Simulation summary

MACE-MPA-0 (machine-learned potential) predicts that tetragonal Ca₃Cu₂Ga (space group P4/mmm, no. 123) has a formation energy of -0.19 eV per atom.

DFT-r2SCAN gives hexagonal FeGaU (space group P-62m, no. 189) a magnetic moment of 0.20 μB per atom.

DFT-PBEsol predicts that a neutral vacant Sb site (site 1 of 2) in tetragonal ordered Ca₄Sb₂.₅P₀.₅ (space group I-4, no. 82) (28-atom cell, μ_i = μ_i(pure element)) has a formation energy of 0.61 eV.

r2SCAN+rVV10 with HSE06 band edges predicts that Sn replacing Bi in cubic Au₃Bi₄La₃ (space group I-43d, no. 220) (in the growth regime where the defect forms most readily) has a formation energy with Fermi level in mid gap of 0.01 eV.

r2SCAN+D3(BJ) gives the (10-10) surface of BaPdO3 (space group P63mc) (19.6 Å film) a surface energy of 0.72 J/m².

r2SCAN+U ΔSCF, scaled to measurement predicts that monoclinic AlLaO₅Sr₂ (space group P2₁/c, no. 14) has an estimated energy of Ce³⁺'s lowest 4f-5d absorption of 2.95 eV.

DFT-r2SCAN gives tetragonal Cu₄Si₄Ta₅ (space group I4/m, no. 87) an elastic constant (C11) of 334 GPa, an elastic constant (C12) of 154 GPa, an elastic constant (C13) of 147 GPa, an elastic constant (C33) of 323 GPa, an elastic constant (C44) of 142 GPa and an elastic constant (C66) of 124 GPa.

r2SCAN+rVV10 predicts that monoclinic IrSe₄W (space group Cm, no. 8) has a bulk over shear modulus of 1.86, a longitudinal sound speed of 3.01 km/s, a transverse sound speed of 1.68 km/s, a mean sound speed of 1.87 km/s, a Debye temperature of 200 K and a minimum lattice thermal conductivity of 0.46 W/(m K).

r2SCAN+U predicts that monoclinic O₇Si₂Ti₂ (space group C2/m, no. 12) has a field gradient Vzz (Ti) of 6.64 ×10²¹ V/m², a field gradient's asymmetry (Ti) of 0.55, a quadrupole coupling size (Ti) of 39.7 MHz, a highest NQR line (Ti) of 8.23 MHz, a field gradient Vzz (Si) of 1.96 ×10²¹ V/m² and a field gradient's asymmetry (Si) of 0.63.

PET-MAD-S 1.6 (machine-learned potential) predicts that In7N3P3As (space group Cm) has a bulk modulus of 86 GPa.

DFT-r2SCAN gives low-cristobalite aluminium phosphate (space group C222₁, no. 20) an elastic constant (C44) of 53.6 GPa, an elastic constant (C55) of 56.1 GPa and an elastic constant (C66) of 20.3 GPa.

r2SCAN + spin-orbit coupling predicts that ScCuGe (space group P-62m) (remark: The undoped crystal's own electrons and holes change the coefficient by 10 μV/K or more up to 10²¹ per cm³ at 300 K, up to 10²¹ at 600 K and up to 10²¹ at 900 K, and the second set's often at heavier doping and lower temperature too. Those values, of which some even have their sign reversed, hang on the overlap, and on giving electrons and holes the same relaxation time. r2SCAN can close a real gap. HSE06 gives these bands no gap) has a undoped Seebeck coefficient (a, 300 K) of -9 μV/K, a undoped Seebeck coefficient (a, 600 K) of -5 μV/K, a undoped Seebeck coefficient (a, 900 K) of 6 μV/K, a undoped Seebeck coefficient (c, 300 K) of -17 μV/K, a undoped Seebeck coefficient (c, 600 K) of -23 μV/K and a undoped Seebeck coefficient (c, 900 K) of -18 μV/K.

DFT-r2SCAN predicts that CsHgHF6 (space group Cm) has a r2SCAN gap without the coupling of 0.78 eV.

DFT-r2SCAN predicts that the Lu–Mg complex (Lu_{Hf}–Mg_{Hf}) in monoclinic hafnia (space group P2₁/c, no. 14) (remark: the host may rearrange around Lu_Hf–Mg_Hf(-1)) has a binding energy (positive if they attract) (Lu_Hf(-1) + Mg_Hf(0) → Lu_Hf–Mg_Hf(-1)) of 0.32 eV.

DFT-PBEsol predicts that Au4CuSi (space group Cmmm) has a bulk modulus of 163 GPa.

r2SCAN+rVV10 gives cubic As₄GeSe₈ (space group F-43m, no. 216) an energy above hull of 47 meV/atom, a cohesive energy of 3.04 eV/atom and a density of 5.05 g/cm³.